According to r2SCAN, cubic Ca$_8$PtN$_4$ (F-43m, cubic) has a largest longitudinal component of the piezoelectric stress tensor in any direction of 0.39 C/m2, a largest longitudinal piezoelectric modulus d of 11.2 pC/N, a max. shear d coefficient of 19.4 pC/N, an unsigned hydrostatic piezo coefficient d$_h$ of 0.0 pC/N, a longitudinal piezoelectric g constant maximised over direction of 63.4 mV m/N and a highest electromechanical coupling constant K² (thickness mode) of 1.2 %.